Nb2Fe3Cu (space group P63/mmc) by r2SCAN → average volume per atom 13.5 Å^3/atom